[r2SCAN] Sc2HfNi4Ge2Si2 (#71): orbital-resolved DOS at EF for Sc 3d (eV⁻¹ per Sc atom) = 0.53, orbital-resolved DOS at EF for Hf 5d (eV⁻¹ per Hf atom) = 0.83, orbital-resolved DOS at EF for Ni 3d (eV⁻¹ per Ni atom) = 0.64, orbital-resolved DOS at EF for Ge 4s (eV⁻¹ per Ge atom) = 0.015, orbital-resolved DOS at EF for Ge 4p (eV⁻¹ per Ge atom) = 0.19, orbital-resolved DOS at EF for Si 3p (eV⁻¹ per Si atom) = 0.36
[HSE06] NbSe (P63/mmc): computed band gap = 0.0 eV
[r2SCAN] MgZr4O9 (#12), 300 K: phonon frequency below which 50% of the heat is carried = 90 cm-1, phonon frequency below which 90% of the heat is carried = 203 cm-1
[r²SCAN+U] olivine LiMnPO4: avg. spin mag. moment per Mn (own + induced) = 5 μB
[r²SCAN + spin-orbit coupling] RbInCr2O8 (C2/m): spin-splitting energy ΔE (VB) = 0.00 meV, valence-band spin-splitting coefficient α = 0.00 eV Å, energy separation of the spin-split conduction bands = 0.00 meV, SOC-induced spin-splitting parameter α (conduction band) = 0.00 eV Å
[r²SCAN+rVV10] Pd(111) grown on BaSe(100): minimum interfacial distance = 2.50 Å, interface dipole potential = 2.19 eV
[PET-MAD-S 1.6 (machine-learned potential)] SnSi7 (#115): mean κ_lat (T = 300 K) = 43.49 W m-1 K-1, κL (⊥ c, 300 K) = 52.86 W m-1 K-1, c-axis κ_lat at 300 K = 24.75 W m-1 K-1, lattice thermal conductivity (κxx + κyy + κzz)/3 at 300 K with one isotope per element = 47.82 W m-1 K-1
[PBEsol] PtAl (#129): average DOS within approximately ±0.4 eV of the Fermi level = 0.288 states/eV per atom
[r²SCAN+U] K2CoF4 (#12): largest on-site spin moment (sphere-integrated) = 2.62 μB
[PBEsol + spin-orbit coupling] YGaI (P-3m1): plasma frequency ωp = 1.7 eV, vF,rms = 0.32 ×10⁶ m/s, total DOS at the Fermi level (both spins) = 0.29 per eV per atom, electron–phonon coupling constant λ = 0.18, transport e-ph coupling strength (λtr) = 0.18, phonon energy at which the cumulative transport electron-phonon coupling reaches half its total = 16 meV
[r²SCAN+rVV10] I4/mmm TiGa3(112) on Fm-3m Rb2S(110): minimum interfacial distance = 2.45 Å, interface dipole potential = 2.65 eV
[HSE06] Sc2AsSe (#194): average DOS within approximately ±0.4 eV of the Fermi level = 0.363 states/eV per atom, Voigt–Reuss–Hill shear modulus = 60.83 GPa, modulus of elasticity (Hill average) = 149.2 GPa, C11 = 157.7 GPa, C12 = 49.78 GPa, C13 = 58.04 GPa
[r²SCAN+rVV10] C5H17N2NaO11P2 (P-1): E_above_hull = 133 meV per atom, cohesive energy of the solid = 4.35 eV/atom, ρ_calc = 1.86 g/cc
[r2SCAN] MgRh4B4 (P42/nmc): orbital-resolved DOS at EF for Rh 4d (eV⁻¹ per Rh atom) = 0.35, orbital-resolved DOS at EF for B 2p (eV⁻¹ per B atom) = 0.15
[r²SCAN+rVV10 and r²SCAN] InGaTe3 (#9): elastic stiffness C11 = 53.2 GPa, elastic stiffness C12 = 16.7 GPa, elastic stiffness C13 = 16.0 GPa, elastic stiffness C22 = 48.3 GPa, elastic stiffness C23 = 9.6 GPa, elastic stiffness C33 = 65.8 GPa
[r2SCAN] MgPdTe (#216): imaginary part of the interband dielectric function at 0.5 eV = 10, imaginary part of the interband dielectric function at 0.75 eV = 7.3, imaginary part of the interband dielectric function at 1 eV = 5.9, imaginary part of the interband dielectric function at 1.25 eV = 5.9, imaginary part of the interband dielectric function at 1.5 eV = 6.1, imaginary part of the interband dielectric function at 2 eV = 6.2
[r²SCAN+SOC] Sc9ZrAl2 (#123), Sn on the Al site (SnAl), substituted fraction x = 1/4: average DOS within approximately ±0.4 eV of the Fermi level = 1.275 states/eV per atom
[r2SCAN] BaPd3Si2 (#12) (remark: metallic, and in good metals electrons carry most of the heat): Pugh ratio (K/G) = 2.95, longitudinal sound velocity vL = 4.35 km s⁻¹, shear wave velocity = 2.10 km s⁻¹, vm = 2.36 km s⁻¹, θ_Debye = 263 K, amorphous limit of the lattice thermal conductivity = 0.67 W m-1 K-1
[PBEsol] Be5STe4 (#160), ε_biax = -1% in the (10-10) plane: mean atomic volume = 20 Å³/atom
[r²SCAN+rVV10] ScS(100) grown on LaNi2(100): ideal work of separation (W_sep) = 1.79 J/m^2, minimum interfacial distance = 2.36 Å, contact potential across the interface = -0.646 eV
[r2SCAN] SrCuSeF (#129): me* (DOS) = 0.30 m0, conduction-band effective DOS at 300 K = 4e+18 cm⁻³, ΔE to next CB = 0.62 eV, hole mass = 1.0 m0, mdh* = 4.0 m0, effective valence band density of states (300 K) = 2e+20 cm⁻³
[a hydrogen-like model (on r²SCAN's band mass)] zinc-blende GeSi, Sb on the Si site (SbSi) (remark: a hydrogen-like estimate): donor level below the CBM (HSE06) = 0.02 eV, HSE06 depth of the defect's deepest level from the nearer band edge = 0.02 eV
[r²SCAN+rVV10] BaCu2Te2Se6 (P-1): unsigned quadrupole coupling constant (QCC) of Cu = 23.8 MHz, highest zero-field quadrupole resonance frequency of the Cu nuclei = 12.1 MHz, EFG tensor eigenvalue Vzz for Te = -81.7 ×10²¹ V/m², electric field gradient asymmetry η at the tellurium nucleus = 0.30
[r2SCAN] MgMo3S4 (P-1), self-trapped hole (remark: no self-trapped carrier was found): self-trapping energy = 0.00 eV
[r²SCAN+rVV10] Bi2S2ICl (#25): Bader partial charge averaged over Bi sites = 1.43 e, Bader partial charge averaged over S sites = -0.93 e, Bader partial charge averaged over I sites = -0.37 e, Bader partial charge averaged over Cl sites = -0.63 e
[r²SCAN+rVV10] PrB6(111) grown on GaPO4(0001) (remark: this method failed a lab check: work of separation): ideal work of separation (W_sep) = 1.50 J/m^2
[PBEsol] Ti3MoNi2 (P4/mmm) (remark: without LO-TO splitting): maximum zone-center phonon frequency (no LO-TO splitting) = 293 cm-1
[HSE06] Dy3CuSnS7 (P63): ion-clamped dielectric constant = 6.69, refractive index (RI) = 2.59, birefringence = 0.010, sub-gap reflectivity R = 0.196, electronic polarisability = 39.9 Å³ per formula unit
[PBEsol] AlB2N3 (P3m1), +2% biaxial strain in the (11-20) plane, other dimensions held: computed minimum direct band gap = 3.840 eV
[r2SCAN] Ca6ZrS8 (#225), 300 K: frequency at 50% cumulative lattice thermal conductivity for 100 nm grains = 93 cm-1, frequency at 90% cumulative lattice thermal conductivity for 100 nm grains = 217 cm-1
[HSE06] Nd2PmPa3O12 (#70) (remark: 4f levels left out): computed band gap = 4.4 eV
[r2SCAN] Cr5CoRh6 (#71): mean atomic volume = 13 Å³/atom